formula & space group & system & theory & remark & result \\
\hline
amorphous Si$_{26.7}$La$_{14.4}$O$_{26.5}$N$_{32.4}$ & - & - & r2SCAN+rVV10 & a learned potential made the glass; this method failed its lab check; its conductivities tend to be low & AF thermal conductivity at 100 K 0.339 W/m·K; AF thermal conductivity at 150 K 0.478 W/m·K; AF thermal conductivity at 200 K 0.581 W/m·K; AF thermal conductivity at 250 K 0.658 W/m·K; AF thermal conductivity at 400 K 0.792 W/m·K; AF thermal conductivity at 500 K 0.839 W/m·K \\
RbPdF$_{3}$ & Pm$\bar{3}$m, No. 221 & 300 K & r2SCAN meta-GGA & - & phonon frequency below which 50% of the heat is carried for a grain size of 100 nm 92 cm⁻¹; phonon frequency below which 90% of the heat is carried for a grain size of 100 nm 244 cm⁻¹ \\
MgRh$_{6}$Ge$_{3}$P & P$\bar{6}$m2, No. 187 & - & r2SCAN meta-GGA & - & σ$_{abs}$/V for a small spherical nanoparticle in water at λ = 400–700 nm 14 μm²/μm³; σ$_{abs}$/V for a small spherical nanoparticle in water at λ = 700–1350 nm 5.1 μm²/μm³ \\
CsK$_{2}$CuO$_{2}$ & Pnnm, No. 58 & - & HSE06 hybrid DFT & - & calculated E$_{g}$ 3.03 eV \\
Zn2MoO4(SeO3) & P21 & electrons & r2SCAN with spin–orbit coupling & - & largest ratio of power factor to scattering time at 300 K 8.4 ×10¹⁰ W/(m K² s); largest ratio of power factor to scattering time at 600 K 13 ×10¹⁰ W/(m K² s); largest ratio of power factor to scattering time at 900 K 13 ×10¹⁰ W/(m K² s) \\
IrPt$_{6}$Zn & C2/m, No. 12 & - & r2SCAN meta-GGA & - & mean Bader atomic volume of iridium 14.9 Å³; mean Bader atomic volume of platinum 15.8 Å³; mean Bader atomic volume of zinc 9.9 Å³ \\
Ba$_{3}$In$_{2}$P$_{4}$ & C2/c, No. 15 & interstitial hydrogen ($\mathrm{H_{i}}$) & r2SCAN+rVV10 with HSE06 band edges & - & E(1+/1-) - E$_{VBM}$ 0.71 eV; E$_{CBM}$ - E(1+/1-) 1.11 eV \\
N$_{6}$S$_{5}$ (pentasulfur hexanitride) & C2/c, No. 15 & - & r2SCAN meta-GGA & - & magnetic moment per atom 0.00 Bohr magnetons per atom \\
K$_{2}$CrO$_{4}$ (potassium chromate) & Pnma, No. 62 & - & r2SCAN meta-GGA & - & max. polar LO freq. 991 cm⁻¹ \\
In$_{5}$AlSb$_{6}$ & P3m1, No. 156 & - & r2SCAN+SOC & doubtful: the gap is so narrow that the bands may be crossed or inverted & calculated E$_{g}$ 0.06 eV \\
Y2Pt4AuGa3 & P-4m2 & - & r2SCAN meta-GGA & - & density of electronic states at ε$_{F}$ 0.39 per eV per atom \\
SbCl$_{3}$ (antimony trichloride) & Ama2, No. 40 & - & HSE06+D3(BJ) & - & calculated smallest direct gap 4.048 eV \\